Calculated properties

crystal  symmetry  system  functional  r2SCAN electron-phonon resistivity at 300 K in the lowest-resistivity direction, including any SOC correction [micro-ohm cm]  r2SCAN electrical resistivity anisotropy ratio (max/min, including any SOC correction)  r2SCAN Ziman electron-phonon resistivity at 77 K, SOC-corrected where applicable [micro-ohm cm]  relative increase in electron-phonon resistivity with temperature at 300 K in r²SCAN (spin-orbit correction included, if any) [% per K]  r2SCAN Drude scattering time τ of electrons at 300 K, including any SOC correction [fs]  plasma frequency ωp (r²SCAN, with any spin-orbit correction) [eV]
RuScP  Pnma  spin-orbit: if heavy  r2SCAN meta-GGA  50.02  1.45  6.36  0.396  14.9  2.30